With r²SCAN, we obtain for the (100) Sc4AsS3 surface (space group No. 139) (Sc4AsS3 termination above Sc4AsS3) a surface relaxation Δz of the outer Sc atoms (relative to the slab center, outward positive) of -0.20 angstrom, a surface relaxation Δz of the outer As atoms (relative to the slab center, outward positive) of 0.29 angstrom and a surface relaxation Δz of the outer S atoms (relative to the slab center, outward positive) of 0.05 angstrom.

With r²SCAN, we obtain for SrFe6Sb (space group P-1) an E_form of -0.23 eV per atom.

Calculations on intermetallic Ta2RuPt (space group No. 139) with r²SCAN yield an asymmetry parameter of the electric field gradient at Ta of 0.00 and an asymmetry parameter of the electric field gradient at Ru of 0.00.

With r2SCAN+rVV10 shifted to the HSE06 gap, we obtain for InSeI (space group P3m1) a long-wavelength refractive index of 2.60, an ion-clamped dielectric constant of 6.74, a n at 589 nm of 2.86, a zero-frequency electronic birefringence Δn(0) of 0.071, a refractive-index anisotropy at 589 nm of 0.047 and a lowest photon energy with direct absorption coefficient α_dir ≥ 1 μm⁻¹ of 2.55 eV.

With Meep, on r2SCAN, we obtain for intermetallic NdCoAl4 (space group No. 51) a photomask dense-line image contrast of 91.7 % and a reticle-induced offset in best focus between two pitches of 12.6 nm.

Calculations on the (10-11) face of cobalt niobium sulfide CoNb4S8 (space group No. 194) (2 S termination above Co, 2 S, 2 S and 4 Nb and, on the other side, 2 S termination above 4 Nb) with r²SCAN yield a surface energy averaged over both terminations of 1.22 J m-2 and a mean tensile surface stress averaged over in-plane directions of 0.7 N/m.

With r2SCAN+U, we obtain for Ce2Br2Cl3 (space group No. 12) an energy above the convex hull of 0.0 meV per atom and a density ρ of 4.75 g/cm3.

Calculations on Zn3Ca2STe4 (space group No. 160) with MACE-MPA-0 (machine-learned potential) yield a bulk modulus of 38 GPa.

With r2SCAN+D3(BJ), we obtain for Al3GaS4F4 (space group P3m1) a harmonic average of the effective mass of holes over crystal directions of 1.951 m_0, a highest Γ-point phonon frequency of the simulation cell of 823.4 cm⁻¹ and an excess enthalpy over a mechanical mixture of P3m1 GaSF and P3m1 AlSF of 0.487 meV per atom.

Calculations on HgAsO2 (space group No. 14) (gap: G0W0, wavelength: 193, period: 100, width: 30, height: 150) with r2SCAN+rVV10 with the gap of G₀W₀@r2SCAN, with independent particles yield a film RI at 193 nm of 2.57 and a thin-film extinction coefficient (k) at λ = 193 nm of 1.46.

Calculations on SnTa4C2P (space group No. 187) with LAK yield an E_form of -0.53 eV per atom.

With r2SCAN+U, we obtain for the lithium plutonium chloride LiPuCl5 (space group No. 15) a Pu 6d orbital occupancy per atom of 2.2, a Pu 5f orbital occupancy per atom of 4.8, a centre of gravity of the occupied Pu 5f states with respect to the top of the valence band of -1.60 eV, a Cl 3p orbital occupancy per atom of 5.4 and a centre of gravity of the occupied Cl 3p states with respect to the top of the valence band of -1.40 eV.

With r2SCAN (on a learned potential's structures, which DFT didn't relax again where its forces were small, with any size correction from that potential's own relaxations), we obtain for Ti5LaSr3NaO15 (space group No. 121) a 3D percolation barrier for interstitial H migration of 0.81 eV.

With r²SCAN, we obtain for intermetallic Hf2Mn3Co (space group No. 166) a density of states within about 0.2 eV of the Fermi energy of 0.614 states/eV per atom, a DOS spin polarization near EF of 36.06 % and a largest atomic spin magnetic moment of 2.429 Bohr magnetons.

With r²SCAN, we obtain for KBaYSi2O7 (space group P21/c) a calculated minimum direct energy gap of 5.49 eV.

Calculations on Al4Ga4TeSe3S4 (space group No. 156) with HSE06+D3 yield an atomic volume of 24.5 Å^3/atom.